Computed values

## Sb2Se2S (space group Pnma)
r2SCAN+rVV10 results
net moment per formula unit: 0.00 μB

## HfFe2B2 (space group I4/mmm)
r2SCAN meta-GGA results
net moment per formula unit: 4.0 μB

## Y2ZrO5 (space group Pnma)
r2SCAN meta-GGA results
net moment per formula unit: 0.00 μB

## CoNiSi2 (space group P2_1/m)
r2SCAN meta-GGA results
net moment per formula unit: 0.00 μB

## CrCl2·2H2O (space group C2/m)
r2SCAN+rVV10 results
net moment per formula unit: 0.00 μB

## Hg3AsS4F (space group P6_3mc)
r2SCAN meta-GGA results
net moment per formula unit: 0.00 μB

## Y2TcRh5B2 (space group I4/mmm)
r2SCAN meta-GGA results
net moment per formula unit: 1.96 μB

## LaCoH4 (space group Cmcm)
r2SCAN meta-GGA results
net moment per formula unit: 0.00 μB

## hexagonal GeSb4Te7 (space group P-3m1)
r2SCAN+rVV10 results
net moment per formula unit: 0.00 μB

## MnCo2B2 (space group Cmmm)
r2SCAN meta-GGA results
remark: the magnetic order is undecided
net moment per formula unit: 6.06 μB

## K3NiO2(O2)2 (space group C2/c)
r2SCAN meta-GGA results
net moment per formula unit: 3.0 μB

## Na6PdPb2 (space group R-3m)
r2SCAN meta-GGA results
net moment per formula unit: 0.00 μB

## LiMnS2 (space group Pnnm)
r2SCAN+rVV10 results
net moment per formula unit: 0.00 μB

## Fe5Sn2Si (space group Cmmm)
DFT (PBEsol) results
remark: not the ground state
net moment per formula unit: 1.62 μB

## BaCo2PAs (space group I4mm)
DFT-LDA results
net moment per formula unit: 0.00 μB

## PuPd2Si2 (space group I4/mmm)
HSE06 hybrid DFT results
net moment per formula unit: 0.00 μB